First-principles data

Task: estimate the DFT-HSE06 result for GaZn2AuSr [Imm2].
Answer: lowest optical phonon at the zone centre (negative if imaginary) 60.07 cm⁻¹

Task: estimate the DFT-HSE06 result for Al4TaSc [F-43m].
Answer: lowest optical phonon at the zone centre (negative if imaginary) 136.7 cm⁻¹

Task: estimate the DFT-HSE06 result for CuMoFr2I6 [Fm-3m] (remark: not the ground state).
Answer: lowest optical phonon at the zone centre (negative if imaginary) -45.60 cm⁻¹

Q: What does MACE-MPA-0 (machine-learned potential) give for InZr2S4 [P2/m]?
A: The lowest optical phonon at the zone centre (negative if imaginary) is 40.01 cm⁻¹.

Task: estimate the DFT-HSE06 result for Cd2BeS2Te [I-4m2].
Answer: lowest optical phonon at the zone centre (negative if imaginary) 37.84 cm⁻¹

Q: What does DFT-PBEsol give for Al2InB2As5 [R3m] (+1.12% shear strain between [11-20] and [0001])?
A: The lowest optical phonon at the zone centre (negative if imaginary) is 34.39 cm⁻¹.

Task: estimate the PET-OMAD-S (machine-learned potential) result for TaRh [P4/mmm] (on the lattice of TaPt).
Answer: lowest optical phonon at the zone centre (negative if imaginary) 122.3 cm⁻¹

Task: estimate the DFT-PBEsol result for WTa2HfO10 [P4mm].
Answer: lowest optical phonon at the zone centre (negative if imaginary) -25.07 cm⁻¹

Q: What does EAM (force field) give for Co4NiTa [F-43m]?
A: The lowest optical phonon at the zone centre (negative if imaginary) is -54.50 cm⁻¹.

Q: What does DFT-PBEsol give for Cd2Si2P3Sb [C2]?
A: The lowest optical phonon at the zone centre (negative if imaginary) is 52.66 cm⁻¹.

Task: estimate the DFT-PBEsol result for InZnTi4O2 [P-6m2].
Answer: lowest optical phonon at the zone centre (negative if imaginary) 75.09 cm⁻¹

Task: estimate the DFT-r2SCAN result for monoclinic BaCO3 (at 8 GPa).
Answer: lowest optical phonon at the zone centre (negative if imaginary) 104.6 cm⁻¹, mean electronic relative permittivity 3.229 and long-wavelength refractive index (mean over directions) 1.797
As measured, BaCO3 (aragonite type, Pnma) at ambient pressure has a refractive index of 1.62 (average over the principal directions).